Task: estimate the r²SCAN and r²SCAN+rVV10 result for Ba$_{3}$Sb$_{2}$P (P$\bar{6}$2m) (remark: signs depend on the cell's orientation).
Answer: r$_{11}$ 1.75 pm/V

Task: estimate the r2SCAN result for CaZnOSe (P6$_{3}$mc) (remark: signs depend on the cell's orientation).
Answer: r$_{33}$ 2.91 pm/V, r$_{51}$ 0.97 pm/V and r$_{13}$ 0.86 pm/V